MgB2C2 in Cmce, N on C's site, site 8e at 0.25 0.43 0.25, in the growth that favours it most by r²SCAN with HSE06 band edges -> energy of defect formation with the Fermi level at the gap centre 0.06 eV
glassy Si51.2N48.8 (at.%, 3.1 g/cm3) by r²SCAN+rVV10 (remark: a learned potential made the glass; this method failed its lab check; its conductivities tend to be low) -> κAF at 300 K 1.29 W m⁻¹ K⁻¹, thermal diffusivity κ/(ρc) at 300 K 0.603 mm²/s